Calculated properties

crystal  space group  case  method  cell parameter a [angstrom]  lattice parameter c [angstrom]  ρ$_{calc}$ [g/cm^3]  mean NN distance [angstrom]  shortest Al–X distance (X in the first shell) [angstrom]  longest center-to-vertex distance in the Al coordination polyhedron [angstrom]
ordered AlAs$_{0.5}$Sb$_{0.5}$  P3m1  at p = 1.5 GPa  r2SCAN  4.147  6.855  4.076  2.504  2.455  2.653